| Formula | Symmetry | Theory | Magnetic moment [μB per formula unit] |
|---|---|---|---|
| Mn4Pd3Zn | Pmmm | r²SCAN | 0.00 |